Computed values

MgPd₁₄Bi (No. 123) by DFT-r2SCAN -> maximum ρλ over the transport axes 13.2 ×10⁻¹⁶ Ω m²
Sc₂ZrFe₄Ge₄ (No. 71) by DFT-r2SCAN -> maximum ρλ over the transport axes 62.3 ×10⁻¹⁶ Ω m²
ZrTiCS (No. 164) by DFT-r2SCAN -> maximum ρλ over the transport axes 57.3 ×10⁻¹⁶ Ω m²
Sr₂Pt₃GaAl₄ (No. 115) by DFT-r2SCAN -> maximum ρλ over the transport axes 36.5 ×10⁻¹⁶ Ω m²
Ca₂RhIn₆ (No. 164) by DFT-r2SCAN -> maximum ρλ over the transport axes 18.0 ×10⁻¹⁶ Ω m²
AgCuPd₂F₈ (No. 12) by r2SCAN+U -> maximum ρλ over the transport axes 103 ×10⁻¹⁶ Ω m², current spin polarization 100 %
La3WC3 (Cmcm) by DFT-r2SCAN -> maximum ρλ over the transport axes 98.3 ×10⁻¹⁶ Ω m²
Ti₃CuGa₂ (No. 123) by DFT-r2SCAN -> maximum ρλ over the transport axes 20.5 ×10⁻¹⁶ Ω m²